r2SCAN+U predicts that In₂CrO₃ (#2) has a magnetic moment of 0.00 μB per formula unit.

r2SCAN predicts that Li₃Ca₈Co₅Si₈O₃₂ (#2) (remark: the magnetic order is undecided) has a net moment of 3.88 μB/formula unit.

LDA gives TiHf2VO8 (Pmmm) (remark: another spin order may be lower) a net magnetic moment of 1.00 μB/formula unit.

r2SCAN gives Ba₂Ga₃Si (#191) a total moment μ_tot of 0.00 μB per formula unit.

LAK predicts that FeMo2Ni2 (C2/m) (remark: not the ground state) has a net magnetic moment of 2.76 μB per formula unit.

PBE predicts that FeGe(OH)₆ (#1) has a total magnetic moment per formula unit of 4.00 μB.

r2SCAN+rVV10 gives La₂ZnSb₄ (#115) a magnetic moment of 0.00 μB/formula unit.

PBE gives Fe₃Ge (#221) a total magnetic moment of 6.24 μB per formula unit.

r2SCAN gives Ca2La(O2)2F3 (Cmcm) a total moment μ_tot of 0.00 μB per formula unit.

r2SCAN+rVV10 predicts that Li₁₄MgAu (#38) has a net moment per formula unit of 0.00 μB.

LAK predicts that CrTaTe4 (P2/m) (remark: another spin order may be lower) has a total spin moment of 2.78 μB/formula unit.

PBE gives La₂Co₉Al₁₆ (#71) a magnetic moment per formula unit of 0.00 μB.

r2SCAN gives CeCoRuAs₂ (#67) a net magnetic moment of 0.00 μB/formula unit.

r2SCAN gives Li2Nb(PO4)2 (Pnnm) a total magnetic moment per formula unit of 0.00 μB.

LDA predicts that V₂SnPtS₇Te (#8) (remark: another spin order may be lower) has a total magnetic moment of 1.76 μB/formula unit.

PBE+U gives Mn₂BiBr (#156) a total magnetic moment of 0.00 μB/formula unit.